Simulation summary

Crystal; Space group; Method; Remark; Result
PtNi; R-3m; HLE17; -; net moment 1.02 μB/formula unit
In2Pr9As8; R-3m; r2SCAN+rVV10; 4f moments left out; total magnetization 0.00 μB per formula unit
Fe2Co3Ba3O12; Ia-3d; r2SCAN+U; -; total magnetic moment 5.0 μB/formula unit
Sc4BiSe3; Pmmm; r2SCAN+rVV10; -; magnetic moment per formula unit 0.00 μB
In3SiO6; R-3; r2SCAN meta-GGA; -; magnetic moment 0.00 μB per formula unit
Rb2MoO4 (rubidium molybdate); R3m; r2SCANh; -; magnetic moment per formula unit 0.00 μB
KSmGeSe4; P21; r2SCAN meta-GGA; 4f moments left out; net magnetic moment 0.00 μB per formula unit
VRu2Ir5; Cmmm; DFT (PBE); -; net magnetic moment 0.00 μB per formula unit
Ni6PtFe; P4/mmm; RPBE; -; total spin moment per formula unit 6.72 μB
Fe6IrRh2Au3; C2/m; HSE06 hybrid DFT; another spin order may be lower; total magnetic moment per formula unit 23.24 μB
rutile-type zinc fluoride; -; r2SCAN meta-GGA; -; net magnetic moment 0.00 μB per formula unit
Sr2CuWO6 (strontium copper tungstate); C2/m; DFT (PBEsol); other calculations of this phase find no net moment; total magnetic moment 0.97 μB per formula unit
Mn4SrO8; I4/m; PBE+U; -; magnetic moment per formula unit 14.00 μB
Sn3MnCu13S16; P-43n; r2SCAN meta-GGA; -; net magnetic moment 0.00 μB/formula unit
Ga2Ti; I41/amd; r2SCAN meta-GGA; -; magnetic moment per formula unit 0.00 μB
Al5CrTi2; I4/mmm; DFT (PBE); -; total magnetization 1.97 μB per formula unit